DFT results

Q: What does DFT (PBEsol) give for NaZnAs (P4/nmm)?
A: The volume is 20.0 Å³/atom.

Q: What does TPSS give for AlB2-type HfB2?
A: The computed band gap is 0.00 eV.
As measured, it has a band gap of 0 eV (a metal, no gap).

Q: What does TPSS give for HfZrMo2N4 (P4/mmm)?
A: The formation energy is -0.99 eV/atom.

Q: What does optB86b-vdW give for RuIrPtCu (P3m1)?
A: The volume is 14.0 Å³/atom.

Q: What does PET-OMAD-S (machine-learned potential) give for In3GaP4 (P-43m)?
A: The bulk modulus is 67 GPa.

Task: estimate the r2SCAN meta-GGA result for ScVCrH7 (Cmcm).
Answer: largest atomic moment 2.45 μB, magnetisation 0.00 T, size of the spin polarisation at Fermi level 0.0 % and lead of parallel spins over the best other order -88 meV per magnetic atom

Q: What does the learned potential PET-OMATPES, at its own relaxed structure and not DFT's give for La2NiIrSi2 (Imm2)?
A: The volume, as a learned potential alone relaxes it is 21.10 Å³ per atom, the formation energy, as a learned potential alone relaxes it is -0.895 eV per atom and the energy above rivals, as a learned potential alone relaxes it is 33 meV per atom.

Task: estimate the r2SCAN meta-GGA result for Rb2OsO4 (I4/mmm).
Answer: largest atomic moment 0.47 μB, magnetisation 0.14 T, size of the spin polarisation at Fermi level 77 % and lead of parallel spins over the best other order 0.0 meV per magnetic atom

Task: estimate the WC result for fluorite CdF2 (pressurized to 6 GPa).
Answer: mean electron effective mass 0.37 m_e
In the lab, CdF2 (Fm-3m) at ambient pressure shows an electron mass of 0.4 m_e.

Task: estimate the DFT (PBE) result for BaHgSn (P63/mmc).
Answer: density 7.24 g/cm³, energy above competing phases -32 meV/atom, cohesive energy 2.34 eV/atom and states at Fermi level 0.11 per eV per atom

Q: What does r2SCAN meta-GGA give for CsMn3CoP3 (Pmm2)?
A: The density is 4.70 g/cm³, the energy above competing phases is 111 meV/atom, the cohesive energy is 3.71 eV/atom and the states at Fermi level is 0.36 per eV per atom.

Q: What does DFT (PBEsol) give for Ba2OCl2 (Cmmm) (remark: doubtful)?
A: The hole mass (harmonic mean over directions) is 2.571 m_e.

Q: What does VASP (PBEsol with hybrid band edges) give for a crystal of BP with beryllium doping of 10^20.35 per cm³, thermally annealed at 700 °C following 1100 °C growth at anion share 0.5 under hydrogen at 10^−1 bar?
A: The log10 of the holes per cm³ is 20.00, the log10 of the solubility per cm³ is 18.90 and the supersaturation is 0.663 eV.

Q: What does DFT (PBE) give for Mg2RuH4 (Cmcm)?
A: The net magnetic moment is 0.00 μB/atom.

Q: What does DFT (PBEsol) give for a (100) slab of pyrite-type PdSe2 (9.3 Å thick film)?
A: The mean distance to the nearest neighbour is 2.452 Å, the distance between the film's outermost nuclei is 7.716 Å and the shortest distance between two atoms is 2.389 Å.

Q: What does PBE+D3(BJ) give for a 2D form of NiClI (R3m) (number of layers: 1)?
A: The cleavage energy is 0.30 J/m2.